First-principles data

rhombohedral Mg2Pb3S3Se2 (R-3m, #166), +1% biaxial strain in the (10-10) plane | DFT (PBEsol) | energy relative to the unstrained cell: 1.475 meV/atom | mean in-plane stress, positive in tension: 0.998 GPa